With r2SCAN+rVV10, we obtain for rhombohedral Sn3GeTe4 (R3m) an elastic modulus c11 of 77.0 GPa, an elastic modulus c12 of 17.2 GPa, an elastic modulus c13 of 26.8 GPa, an elastic modulus c33 of 42.9 GPa, an elastic modulus c44 of 35.3 GPa and an elastic modulus c14 of 19.3 GPa.

Calculations on triclinic Mn3Co (P-1) with r2SCAN yield an elastic modulus c11 of 258 GPa, an elastic modulus c12 of 34.5 GPa, an elastic modulus c13 of 23.0 GPa, an elastic modulus c22 of 227 GPa, an elastic modulus c23 of 51.6 GPa and an elastic modulus c33 of 246 GPa.

Calculations on triclinic C24H18Cl4Mn2N12 (P-1) with r2SCAN+rVV10 yield an elastic modulus c45 of 0.6 GPa, an elastic modulus c46 of 0.1 GPa and an elastic modulus c56 of -0.9 GPa.

With r2SCAN, we obtain for orthorhombic LaInO3 (Pnma) an elastic modulus c44 of 61.5 GPa, an elastic modulus c55 of 61.2 GPa and an elastic modulus c66 of 78.4 GPa.

Calculations on rhombohedral CaAgAl2 (R-3m) with r2SCAN yield an elastic modulus c11 of 125 GPa, an elastic modulus c12 of 39.7 GPa, an elastic modulus c13 of 39.0 GPa, an elastic modulus c33 of 146 GPa, an elastic modulus c44 of 43.5 GPa and an elastic modulus c14 of -2.8 GPa.

With r2SCAN+rVV10, we obtain for monoclinic Sn3Te2S2 (C2/m) an elastic modulus c11 of 80.2 GPa, an elastic modulus c12 of 24.5 GPa, an elastic modulus c13 of 18.8 GPa, an elastic modulus c22 of 68.1 GPa, an elastic modulus c23 of 21.4 GPa and an elastic modulus c33 of 68.9 GPa.

With r2SCAN, we obtain for triclinic PbWO3(SeO3) (P-1) an elastic modulus c44 of 27.7 GPa, an elastic modulus c55 of 16.5 GPa, an elastic modulus c66 of 27.1 GPa, an elastic modulus c14 of 0.0 GPa, an elastic modulus c15 of 4.1 GPa and an elastic modulus c16 of -3.0 GPa.

With r2SCAN, we obtain for TiPdAu4 (C2/m) an elastic modulus c44 of 38.8 GPa, an elastic modulus c55 of 43.9 GPa, an elastic modulus c66 of 53.3 GPa, an elastic modulus c15 of 19.6 GPa, an elastic modulus c25 of -11.9 GPa and an elastic modulus c35 of 0.2 GPa.

Calculations on monoclinic Ba2ZnSbN (P21/m) with r2SCAN+rVV10 yield an elastic modulus c11 of 81.3 GPa, an elastic modulus c12 of 26.1 GPa, an elastic modulus c13 of 29.5 GPa, an elastic modulus c22 of 99.7 GPa, an elastic modulus c23 of 26.7 GPa and an elastic modulus c33 of 67.5 GPa.

Calculations on monoclinic C14H14N4O4Zn (Cc) with r2SCAN+rVV10 yield an elastic modulus c44 of 3.4 GPa, an elastic modulus c55 of 5.2 GPa, an elastic modulus c66 of 4.9 GPa, an elastic modulus c15 of -1.8 GPa, an elastic modulus c25 of -1.9 GPa and an elastic modulus c35 of -2.9 GPa.

With r2SCAN, we obtain for La6CO2N3 (C2/m) an elastic modulus c46 of 5.5 GPa.

Calculations on orthorhombic Rh5PtIn6 (Cmmm) with r2SCAN yield an elastic modulus c44 of 81.0 GPa, an elastic modulus c55 of 81.5 GPa and an elastic modulus c66 of 78.9 GPa.